Computed values

formula	symmetry	method	vibrational contribution to the entropy at 50 K [J/(mol K)]	vibrational contribution to the entropy at 100 K [J/(mol K)]	vibrational contribution to the entropy at 200 K [J/(mol K)]	vibrational contribution to the entropy at 298 K [J/(mol K)]	vibrational contribution to the entropy at 600 K [J/(mol K)]	vibrational contribution to the entropy at 1000 K [J/(mol K)]
NiC$_{4}$N$_{6}$	P4$_{2}$/mnm, no. 136	r2SCAN meta-GGA	18	55	130	192	329	448
AgMn2InTe4	I-42m	r²SCAN+rVV10	76.0	163.2	283.2	359.2	496.0	597.6
Ga$_{2}$Mg$_{2}$Te$_{5}$	P$\bar{3}$m1, no. 164	r²SCAN+rVV10	63.9	153.9	283.5	367.2	521.1	634.5
SnMn$_{2}$MgO$_{6}$	R3, no. 146	r²SCAN+U	6	31	102	169	319	440
ZnBa$_{2}$Si$_{2}$S$_{7}$	C2/c, no. 15	r²SCAN+rVV10	44	126	260	359	553	702
DyPS₄	I4₁/acd, no. 142	r2SCAN meta-GGA	19.2	57.0	122.4	170.4	266.4	340.8
Y$_{2}$TeO$_{6}$	P2$_{1}$/c, no. 14	r2SCAN meta-GGA	10.8	41.4	110.7	171.0	304.2	413.1
ordered W$_{0.75}$Mo$_{0.25}$Se$_{0.5}$S$_{1.5}$	P3m1, no. 156	r²SCAN+rVV10	5.1	18.0	47.7	71.7	120.0	157.2
K5Li2EuF10	Pnma	r2SCAN meta-GGA	40	149	355	504	797	1022
BaBiO$_{4}$B	C2/m, no. 12	r2SCAN meta-GGA	23.1	62.3	126.0	173.6	273.0	355.6
ZnBiCa$_{2}$O$_{5}$	Cmc2$_{1}$, no. 36	r2SCAN meta-GGA	16.2	57.6	144.9	216.0	359.1	470.7
isoferroplatinum (Pt$_{3}$Fe)	-	r2SCAN meta-GGA	17.2	55.6	113.6	151.2	219.6	270.4
BAsO$_{3}$	P$\bar{1}$, no. 2	r²SCAN+rVV10	9.5	25.0	56.0	83.5	148.0	205.0
Sr2VN3	C2/c	r2SCAN meta-GGA	11.4	40.8	95.4	138.6	229.2	301.8
WIrO$_{6}$	P2$_{1}$/c, no. 14	r2SCAN meta-GGA	9.6	34.4	92.8	145.6	261.6	357.6
Al2SbP	I-42d	r²SCAN+rVV10	10.0	31.6	72.8	105.2	169.6	219.2
Sr₂TmTaO₆	P2₁/c, no. 14	r2SCAN meta-GGA	19	70	165	241	396	519
Ca2Mn(PO4)2·2H2O	P-1	r²SCAN+U	13	61	177	276	507	711
Cs2RbMn2F7	I4/mmm	r²SCAN+U	48	142	295	402	602	754
PuNiSrO$_{6}$	C2/c, no. 15	r²SCAN+U	17.1	54.0	130.5	195.3	333.0	442.8
ZnYAsO	P4/nmm, no. 129	r2SCAN meta-GGA	12.4	39.6	86.4	120.4	185.6	235.6
beta-InI$_{3}$O$_{9}$	-	r²SCAN+rVV10	35	98	213	303	497	654
Ti5GeSb2	I4/mcm	r2SCAN meta-GGA	16.8	67.2	165.6	236.8	370.4	471.2
Sn$_{3}$Te$_{4}$	R$\bar{3}$m, no. 166	r²SCAN+rVV10	70.0	160.3	271.6	339.5	460.6	549.5